formula	symmetry	functional	energy above hull [meV/atom]	cohesive energy [eV/atom]	states at Fermi level [per eV per atom]	unenhanced Sommerfeld coefficient [mJ/(mol K²)]	density [g/cm³]
CaGa2Rh3	#191	r²SCAN	3	4.71	0.50	7.14	7.91